Cs2NaRhF6 in Fm-3m | PBEsol | volume of the conventional unit cell (40 atoms) 657.6 Å³ | volume per atom 16.44 Å³
CdZnO2 in Pm | MACE-MPA-0 (machine-learned potential) | conventional cell volume 142.6 Å³ | number of formula units Z 3 | volume per atom 11.88 Å³
Ti2W2C3 in C2/m | r2SCAN | volume of the conventional unit cell (Z = 2) 157.4 Å³
Au3Zn in Pm-3m, cubic | LDA | unit cell volume 63.89 Å³ | number of formula units Z 1 | volume per atom 15.97 Å³
Fe2Mo in P63/mmc, hexagonal | SevenNet-0 (machine-learned potential) | unit cell volume 145.7 Å³ | number of atoms in the cell 12
CaGaF5 in C2/c | r²SCAN+rVV10 | cell volume V (28 atoms) 386.4 Å³ | volume per atom 13.80 Å³
HfZr2 in P6/mmm, hexagonal | r2SCAN | volume of the conventional unit cell (3 atoms) 67.92 Å³
AuCl3 in P21/c, monoclinic | rev-vdW-DF2 | unit-cell volume (Z = 4) 414.6 Å³